## Ta4Zr3C7 (Cm)
PBEsol results
electronic density of states near the Fermi level (within about 0.4 eV): 0.274 states/eV per atom

## InSr2CaO (P4/mmm)
r2SCAN results
electronic density of states near the Fermi level (within about 0.4 eV): 0.474 states/eV per atom
ω_max(Γ) of the simulation cell: 382.4 cm⁻¹

## Sc4Pt2AuAg (R-3m), neutral H interstitial, 32-atom cell
r2SCAN results
electronic density of states near the Fermi level (within about 0.4 eV): 0.630 states/eV per atom

## W3NbS3Se5 (P3m1), 2 GPa
OFR2 results
electronic density of states near the Fermi level (within about 0.4 eV): 0.228 states/eV per atom

## Cu3FeS4 (P-43m)
HISS results
electronic density of states near the Fermi level (within about 0.4 eV): 0.341 states/eV per atom
spin polarization ratio near the Fermi energy: 91.61 %
highest spin moment of any atom: 3.529 μ_B

## Cu3Ni (C2/m)
HISS results
electronic density of states near the Fermi level (within about 0.4 eV): 0.218 states/eV per atom

## SnHf3 (Pm-3n)
HSEsol results
electronic density of states near the Fermi level (within about 0.4 eV): 0.897 states/eV per atom

## Pd5S2 (P-1), neutral vacancy on the Pd sublattice (4-fold site), simulation box of 28 atoms
r²SCAN+SOC results
electronic density of states near the Fermi level (within about 0.4 eV): 0.567 states/eV per atom

## ReMoNb2Te8 (P3m1)
r2SCAN results
electronic density of states near the Fermi level (within about 0.4 eV): 0.402 states/eV per atom
spin polarization ratio near the Fermi energy: -4.65 %
highest spin moment of any atom: 0.623 μ_B

## Ga2In4As3Sb3 (Pm), neutral Sb antisite on the As site (site 3 of 3), simulation box of 24 atoms
r2SCAN results
electronic density of states near the Fermi level (within about 0.4 eV): 0.051 states/eV per atom

## FeNb2Ta2 (I4/mmm)
LDA results
electronic density of states near the Fermi level (within about 0.4 eV): 0.884 states/eV per atom
spin polarization ratio near the Fermi energy: 2.42 %
highest spin moment of any atom: 0.662 μ_B

## L12 Rh3Ta
PBEsol+SOC results
electronic density of states near the Fermi level (within about 0.4 eV): 0.606 states/eV per atom